We ran DFT (r2SCAN) on MnSnRuO6 in P42nm and found that its Curie point T_c is 238 K and its Curie–Weiss θ is -396 K.
We ran DFT (r2SCAN) on monoclinic BaNi2 in #11 and found that its Curie point T_c is 242 K, its mean-field transition temperature T_MF is 337 K, its Curie–Weiss θ is 337 K and its magnon bandwidth W is 435 meV.
When lambda-MnO2 is calculated with r²SCAN+U, the Curie point T_c is 45 K, the mean-field transition temperature T_MF is 93 K, the Curie–Weiss θ is 93 K, the magnon bandwidth W is 30 meV, the spin-wave stiffness coefficient is 5.6 meV Å² and the exchange stiffness constant is 0.21 pJ/m. Experiment gives it a Curie-Weiss temperature of -104 K (λ (spinel type), Li removed by acid leaching).
When orthorhombic TiNiB3 in #63 is calculated with DFT (r2SCAN), the Curie point T_c is 73 K, the mean-field transition temperature T_MF is 103 K, the Curie–Weiss θ is 103 K and the magnon bandwidth W is 251 meV.
We ran DFT (r2SCAN) on Sr2MnCrO6 in P4/mmm and found that its Curie point T_c is 387 K, its mean-field transition temperature T_MF is 551 K, its Curie–Weiss θ is -419 K and its magnon bandwidth W is 254 meV.